DFT results

compound; space group; theory; remark; energy relative to the composition-weighted average of HfSe2I2 and HfSe2Br2 in their C2/m forms [meV per atom]
HfSe2IBr; C2; vdW-DF-cx; doubtful: it includes the strain energy of another functional's geometry; 10.35